compound, space group, theory, result
BiSnSe2I, Pnma, r2SCAN+rVV10, cell volume V 645.6 Å³; number of atoms in the cell 20
Zr₃Ta₂N₆, P-3m1, r²SCAN, cell volume V (Z = 1) 134.4 Å³
ScHfP₂, R-3m, PET-OMAD-S (machine-learned potential), cell volume V (hexagonal axes) 211.7 Å³; number of atoms in the cell 12
Li₂In₃Ge₃, P6₃cm, GGA-PBEsol, cell volume V (16 atoms) 357.9 Å³; volume per atom 22.37 Å³
K₃VO₄ (potassium orthovanadate), P2₁3, r²SCAN, cell volume V 565.1 Å³; number of formula units Z 4; volume per atom 17.66 Å³
GeSiCSn, P3m1, GGA-PBEsol, cell volume V (4 atoms) 73.60 Å³
Sc2InN3, C2/m, r²SCAN, cell volume V 283.3 Å³; number of atoms in the cell 24; volume per atom 11.81 Å³
Y₂MoO₅(O₂), P2₁, r2SCAN+rVV10, cell volume V (20 atoms) 238.8 Å³
MgHg₂SSe₂, Immm, PET-MAD-S 1.6 (machine-learned potential), cell volume V (Z = 2) 266.9 Å³
Sc₃CuO, Cmcm, r²SCAN, cell volume V 321.0 Å³; number of atoms in the cell 20
Ac₂O₂S, P-3m1, r2SCAN+rVV10, cell volume V 109.5 Å³; number of atoms in the cell 5
Fe₄N (tetrairon nitride), Cmce, r²SCAN, cell volume V 654.6 Å³; number of formula units Z 12
RbVOBr₂Cl₂, C2, SOGGA, cell volume V (Z = 2) 379.2 Å³; volume per atom 27.09 Å³
SrCoGa, P4/nmm, HSE, cell volume V (6 atoms) 139.7 Å³
CoNiGeSi, Pmc21, LDA, cell volume V 95.91 Å³; number of atoms in the cell 8; volume per atom 11.99 Å³
CsNbO3, R3m, GGA-PBEsol, "cell volume V (hexagonal axes, 15 atoms) 222.3 Å³; volume per atom 14.82 Å³"
La₈O₈NS₂F, P2/m, r²SCAN, cell volume V (20 atoms) 366.8 Å³; volume per atom 18.34 Å³
Cd4AlGa3Bi4Te4, R3m, SevenNet-0 (machine-learned potential), cell volume V (hexagonal axes) 1695 Å³; number of atoms in the cell 48
YRuAsO, P4/nmm, r²SCAN, cell volume V 130.7 Å³; number of atoms in the cell 8; volume per atom 16.34 Å³
Sr2Pt2Sn, Immm, rev-vdW-DF2, cell volume V 255.6 Å³; number of formula units Z 2; volume per atom 25.56 Å³
C₁₈H₄CuF₁₀N₂O₄, P-1, r2SCAN+rVV10, cell volume V (78 atoms) 878.3 Å³
MgTaIrZn, F-43m, r2SCAN+SOC, cell volume V (16 atoms) 248.2 Å³; volume per atom 15.51 Å³
Zr₂VN, Immm, r²SCAN, cell volume V 129.2 Å³; number of formula units Z 2
Au₄Sn₃, I4/mmm, r²SCAN, cell volume V (14 atoms) 312.0 Å³; volume per atom 22.29 Å³
CuAu-ordered Ga2PAs, P-4m2, LDA, cell volume V 84.65 Å³; number of atoms in the cell 4
chalcopyrite zinc germanium arsenide, -, HSEsol, cell volume V (16 atoms) 353.3 Å³; volume per atom 22.08 Å³
manganese metagermanate perovskite, -, r²SCAN, cell volume V 192.8 Å³; number of atoms in the cell 20
Al2O3, Pna21, r²SCAN, cell volume V (Z = 8) 359.2 Å³; volume per atom 8.980 Å³
CaScCu₂Ge₂, P-3m1, r²SCAN, cell volume V (6 atoms) 109.2 Å³; volume per atom 18.20 Å³
NpCu₂Si₂, I4/mmm, r²SCAN, cell volume V 158.8 Å³; number of formula units Z 2; volume per atom 15.88 Å³
Zr₃AlS, Cmcm, HSE, cell volume V (20 atoms) 398.7 Å³
YNiSi3, Cmmm, MS2, cell volume V 321.4 Å³; number of atoms in the cell 20